Calculated properties

ZnTi₂N MAX phase, As-on-N substitution (As_{N}), 1 of 8 replaced; HISS; density of states N(E) averaged over approximately E_F ± 0.4 eV 0.371 states/eV per atom
Ir(100)/Li(100); r2SCAN+rVV10; interface separation energy 3.92 J m-2; shortest nearest-neighbour distance across the interface 2.59 angstrom; work function of the film minus that of the substrate 2.62 eV
amorphous Si–Al–Na–O (24.5 at.% Si, 6.8 at.% Al, 6.4 at.% Na and 62.3 at.% O); DFT-r2SCAN (remark: a learned potential made the glass); total dielectric constant (electronic + ionic) 4.94
ZrNiPr₂O₆ [P2₁/c, #14]; r2SCAN+U; Néel temperature excluding 4f moments 9.2 K; magnetic ordering temperature in the mean-field approximation with 4f moments omitted 14 K; paramagnetic Curie temperature θ_p with 4f moments omitted -14 K; bandwidth of spin-wave excitations 3.7 meV; spin-wave velocity v_sw (maximum) 2.6 km s⁻¹